Computed values

## Ta3Se2 (I4/mmm, tetragonal)
PBEsol results
unit cell volume: 191.4 Å³
number of atoms in the cell: 10